{"compound": "RhZnAl₂", "space_group": "Cmme", "method": "r2SCAN", "unit-cell volume (16 atoms) [Å³]": 221.9}